1. Rh5PdSn3 in P63/mcm: r2SCAN imaginary dielectric function ε2 (interband only) at 3 eV 12, imaginary dielectric function ε2 (interband only) at 5 eV 8.9
2. tetragonal CdK2GeSe4 in #121: MACE-MPA-0 (machine-learned potential) (remark: without LO-TO splitting) ω_max(Γ) 245 cm^-1
3. orthorhombic SnInMgSc in #47: r2SCAN mean Bader effective charge QB of Sc 1.33 e, mean Bader effective charge QB of Mg 1.44 e, mean Bader effective charge QB of In -1.21 e, mean Bader effective charge QB of Sn -1.56 e
4. orthorhombic AlGaP2S8 in #16: r²SCAN+rVV10 and r²SCAN position of the strongest Raman peak 423 cm^-1, strongest Raman peak area as % of total spectral area 33, scattering efficiency per unit path length and solid angle of the strongest Raman peak 530 ×10⁻⁹ per cm per sr, summed Raman efficiency ΣS_i (all peaks) 1600 ×10⁻⁹ per cm per sr, orientationally averaged clamped-ion permittivity 3.97
5. hexagonal SnAgCu6 in #187: r2SCAN ωp 6.29 eV, rms band velocity at the Fermi level 8.66 ×10⁵ m/s, bulk resistivity × electron mean free path 11.8 ×10⁻¹⁶ Ω m², minimum plasma frequency 5.56 eV, Drude plasma energy (maximum over directions) 7.53 eV, figure of merit ρλ along the optimal transport axis 8.34 ×10⁻¹⁶ Ω m²
6. tetragonal CrMo4V in #123: r2SCAN dNN(Mo–Cr) 2.64 Å, dNN(V–Mo) 2.66 Å
7. amorphous Ti47Zr27Ni26: r2SCAN (remark: a learned potential made the glass; this method failed its lab check) total thermal conductivity at 100 K 1.89 W/m-K, total thermal conductivity at 150 K 2.66 W/m-K, total thermal conductivity at 200 K 3.39 W/m-K, total thermal conductivity at 250 K 4.11 W/m-K, total thermal conductivity at 400 K 6.26 W/m-K, total thermal conductivity at 500 K 7.72 W/m-K
8. LiMgGa2 in P42/mnm: r2SCAN bandwidth of hyperbolic dispersion 0.00 eV, chroma C* 3, CIE L* 89, CIELAB red–green component 1, yellowness (b*) 3, minimum plasma frequency over polarization directions 5.64 eV
9. orthorhombic CdAsP in #24: vdW-DF3-opt1 (remark: doubtful: it includes the strain energy of another functional's geometry) formation energy per atom -0.06 eV per atom
10. hexagonal PuB3F12 in #176: r²SCAN+U formation energy per atom -3.36 eV per atom
11. a-Al2O3 covered by Ni3W: r2SCAN (remark: a learned potential made the glass) electrode work function (WF) after interface cleavage 4.442 eV, work per unit area to separate the interface without relaxation 1.538 J m⁻²
12. Bi4Te3S3 in R3m, at 300 K: r²SCAN+rVV10 50% quantile of the κL-weighted phonon frequency distribution for a 100 nm grain size 29 cm^-1, 90% quantile of the κL-weighted phonon frequency distribution for a 100 nm grain size 105 cm^-1